Calculated properties

Q: What does r²SCAN give for Sc13Ni6In in R-3m?
A: The colour CIELAB (L*) is 79, the colour CIELAB (a*) is 0.00, the colour CIELAB (b*) is 6 and the colour CIELAB (C*) is 6.

Task: estimate the r²SCAN result for CoIr in C2/m.
Answer: colour CIELAB (L*) 85, colour CIELAB (a*) 1, colour CIELAB (b*) 1 and colour CIELAB (C*) 1

Task: estimate the r²SCAN result for CuAu2Zn6 in C2/m.
Answer: colour CIELAB (L*) 90, colour CIELAB (a*) -1, colour CIELAB (b*) 4 and colour CIELAB (C*) 4

Task: estimate the r²SCAN result for BaSrPt2 in P-6m2.
Answer: colour CIELAB (L*) 61, colour CIELAB (a*) 3, colour CIELAB (b*) -9 and colour CIELAB (C*) 9

Task: estimate the r²SCAN result for Ca3Rh2H in C2/c.
Answer: colour CIELAB (L*) 74, colour CIELAB (a*) -1, colour CIELAB (b*) -1 and colour CIELAB (C*) 1

Task: estimate the r²SCAN result for Ba3Zn11 in Immm.
Answer: colour CIELAB (L*) 82, colour CIELAB (a*) 1, colour CIELAB (b*) 0.00 and colour CIELAB (C*) 1

Q: What does r²SCAN give for VWCr2 in F-43m?
A: The colour CIELAB (L*) is 80, the colour CIELAB (a*) is 1, the colour CIELAB (b*) is -1 and the colour CIELAB (C*) is 1.

Q: What does r²SCAN give for La5CO4 in I4/m?
A: The colour CIELAB (L*) is 61, the colour CIELAB (a*) is 2, the colour CIELAB (b*) is 26 and the colour CIELAB (C*) is 26.

Q: What does r²SCAN give for La3TiAs5 in P63/mcm?
A: The colour CIELAB (L*) is 73, the colour CIELAB (a*) is 1, the colour CIELAB (b*) is 3 and the colour CIELAB (C*) is 3.

Task: estimate the r²SCAN result for Zr3NbPd2 in P4/mmm.
Answer: colour CIELAB (L*) 82, colour CIELAB (a*) 0.00, colour CIELAB (b*) 8 and colour CIELAB (C*) 8

Task: estimate the r²SCAN result for ScTiNi2Sn2 in R3m.
Answer: colour CIELAB (L*) 76, colour CIELAB (a*) -2, colour CIELAB (b*) 1 and colour CIELAB (C*) 2

Q: What does r²SCAN give for Y3Rh4Zn in R-3m?
A: The colour CIELAB (L*) is 74, the colour CIELAB (a*) is 5, the colour CIELAB (b*) is 8 and the colour CIELAB (C*) is 9.